DFT results

formula  symmetry  functional  result
monazite-type CrSrO4  -  vdW-DF3-opt2  cell volume V (Z = 4) 340.3 Å³; volume per atom 14.18 Å³
cryolite-type AlNa3H6  -  r2SCAN  cell volume V (Z = 2) 223.2 Å³; volume per atom 11.16 Å³
BaS3O9  P2/c, No. 13  HSE06  cell volume V (26 atoms) 519.2 Å³
Be2CdZnO4  P3m1  MACE-MPA-0 (machine-learned potential)  cell volume V 84.06 Å³; number of formula units Z 1
Co4SrAs12  Im-3, No. 204  revTPSS  cell volume V 566.1 Å³; number of formula units Z 2
Y2MnRuO6  P21/c  r2SCAN  cell volume V 222.2 Å³; number of formula units Z 2
SnTi5  Cmmm, No. 65  LDA  cell volume V (Z = 2) 200.4 Å³
TaZrC  R3m, No. 160  PBEsol  cell volume V (hexagonal axes) 135.7 Å³; number of atoms in the cell 9
pyrite-type SiAs2  -  r2SCAN  cell volume V (12 atoms) 222.0 Å³
Sr2LaTaO6  P4/mmm  MACE-MPA-0 (machine-learned potential)  cell volume V 164.7 Å³; number of formula units Z 1
CuFeNiCo  Pmm2, No. 25  EAM (force field)  cell volume V (Z = 2) 91.31 Å³
PtNdMgGe2  I-4m2, No. 119  HSE06  cell volume V 192.9 Å³; number of formula units Z 2; volume per atom 19.29 Å³
BeHg2I2Br4  C222, No. 21  rev-vdW-DF2  cell volume V (Z = 2) 614.5 Å³
Cu2RuTa  Pmmn, No. 59  PBEsol  cell volume V (8 atoms) 107.4 Å³; volume per atom 13.43 Å³
AuCuRb2I6  I4/mmm, No. 139  PBEsol  cell volume V 744.5 Å³; number of atoms in the cell 20; volume per atom 37.22 Å³
B2 NiGa  Pm-3m  revPBE  cell volume V (2 atoms) 25.34 Å³
cubic ZnS  -  PBE+D3  cell volume V (8 atoms) 156.7 Å³
GeSiO4  Fdd2, No. 43  PBEsol  cell volume V 725.9 Å³; number of formula units Z 8; volume per atom 15.12 Å³
Al2Hg2Y  I4/mmm, No. 139  PBEsol  cell volume V (10 atoms) 209.6 Å³
SnBaGe2  Cmcm, No. 63  revPBE+D3(BJ)  cell volume V 435.7 Å³; number of atoms in the cell 16
Ag2CdSiTeSe3  Cm  r2SCAN  cell volume V (Z = 2) 432.8 Å³
B1 InN  -  MACE-MPA-0 (machine-learned potential)  cell volume V (Z = 4) 103.5 Å³
Ir6Y7  P4/mmm, No. 123  r2SCAN  cell volume V (Z = 1) 280.5 Å³
A15 CoV3  -  PBEsol  cell volume V 97.50 Å³; number of atoms in the cell 8
Ag3AsO4  P-43n, No. 218  PBEsol  cell volume V 226.3 Å³; number of formula units Z 2
Ca4O4Br3Cl  Cm, No. 8  HSE06+D3(BJ)  cell volume V 488.5 Å³; number of atoms in the cell 24
WNbC2  Imm2, No. 44  r2SCAN  cell volume V (Z = 2) 87.75 Å³
AlLi3N2  Ia-3, No. 206  r2SCAN  cell volume V (Z = 16) 837.1 Å³; volume per atom 8.720 Å³
A15 AlNb3  -  SevenNet-0 (machine-learned potential)  cell volume V 141.4 Å³; number of formula units Z 2
Ni2PtSc4Ge  R-3m, No. 166  MACE-MPA-0 (machine-learned potential)  cell volume V (hexagonal axes) 410.7 Å³; number of atoms in the cell 24
TiSi3C4  R3m, No. 160  r2SCAN  cell volume V (hexagonal axes, Z = 3) 264.1 Å³
La2ZnRhSe6  P1  r2SCAN+rVV10  cell volume V (80 atoms) 1891 Å³